Calculated properties

Tc2GaAlGeSi (space group P4mm, No. 99); HSEsol; total spin moment per formula unit: 0.00 μB